Simulation summary

r2SCAN meta-GGA run on Ba2Fe2As2N in C2/m, #12 finished: Curie Weiss temperature = -1470 K
r2SCAN meta-GGA run on Hf3TiFe4 in P4/mmm, #123 finished: Curie Weiss temperature = 367 K
r2SCAN meta-GGA run on Gd2Ge2O7 in P1, #1 finished: Curie Weiss temperature = -3.8 K
r2SCAN+U run on KFeB4O6F3 in P2_1/c, #14 finished: Curie Weiss temperature = -0.97 K
r2SCAN meta-GGA run on Co4PtAl5 in P4/mmm, #123 (remark: The state that began with all its spins parallel has moments of quite other sizes, and lies 15 meV per spin above this order in r2SCAN, which is far less than in the model. So its spins don't follow the model, and none of these values can be relied on) finished: Curie Weiss temperature = 100 K
r2SCAN meta-GGA run on AgIrBr2F4 in P-1, #2 finished: Curie Weiss temperature = -8.4 K
r2SCAN meta-GGA run on GdYO2S in P3m1 finished: Curie Weiss temperature = -15 K
r2SCAN meta-GGA run on Sr2AlRuO6 in Fm-3m, #225 finished: Curie Weiss temperature = -444 K
r2SCAN+U run on CuSbBO5 in C2/c finished: Curie Weiss temperature = -8.6 K
r2SCAN meta-GGA run on MgFe2O5 in Cmcm, #63 finished: Curie Weiss temperature = -908 K
r2SCAN meta-GGA run on ZnNbF6 in P-1, #2 finished: Curie Weiss temperature = -0.90 K
r2SCAN+U run on CuGaRhO4 in P4_122, #91 (remark: Some of its fitted couplings may be false, so none of these values can be relied on) finished: Curie Weiss temperature = 19 K
r2SCAN+U+rVV10 run on C8H14CoO12 in P-1 finished: Curie Weiss temperature = -0.31 K
r2SCAN meta-GGA run on Ag3CrCl7 in Cm, #8 finished: Curie Weiss temperature = 23 K
r2SCAN meta-GGA run on KGdW2O8 in C2/c, #15 finished: Curie Weiss temperature = -0.22 K
r2SCAN meta-GGA run on ZrTi5Al3 in P6_3/mcm, #193 finished: Curie Weiss temperature = 26 K
r2SCAN meta-GGA run on SrFeOS in P21/m finished: Curie Weiss temperature = -230 K
r2SCAN+U run on Na4Sc3MoO8 in R-3m finished: Curie Weiss temperature = -29 K